First-principles data

According to r2SCAN+rVV10, monoclinic AgAu₂CsSe₂ [C2/m] has an E_f of -0.49 eV atom⁻¹.
According to r2SCAN with spin–orbit coupling, orthorhombic BaCu₂S₂ has an intrinsic electrical conductivity in the a direction divided by the relaxation time at 900 K of 0.0012 ×10¹⁸ per Ω m s, a relaxation-time-normalized electrical conductivity of the undoped crystal parallel to the b axis at 900 K of 0.0055 ×10¹⁸ per Ω m s and an intrinsic electrical conductivity in the c direction divided by the relaxation time at 900 K of 0.00090 ×10¹⁸ per Ω m s.